Computed values

When Bi3ZrGe6O18 (P3, no. 143) is calculated with r2SCAN, the cell volume V (28 atoms) is 408.8 Å³ and the volume per atom is 14.60 Å³.
When trigonal BaSi2 is calculated with r2SCAN, the cell volume V (3 atoms) is 76.62 Å³.
We ran r2SCANh on MnRuIrBe (P4mm) and found that its cell volume V is 48.92 Å³ and its number of formula units Z is 1.
We ran r2SCAN on PuTiF7 (P2_1, no. 4) and found that its cell volume V (18 atoms) is 272.9 Å³.
When InGa5P5Sb (P3m1) is calculated with r2SCAN, the cell volume V is 269.9 Å³, the number of formula units Z is 1 and the volume per atom is 22.49 Å³.
When AgAuTa2S4 (P-3m1) is calculated with r2SCAN, the cell volume V (Z = 1) is 149.8 Å³.
When Hf6Zn4InPb (I4/mmm, no. 139) is calculated with r2SCAN, the cell volume V (Z = 2) is 461.5 Å³ and the volume per atom is 19.23 Å³.
When PbCdSn2Se4 (P2/m, no. 10) is calculated with PET-OMAD-S (machine-learned potential), the cell volume V (8 atoms) is 206.8 Å³.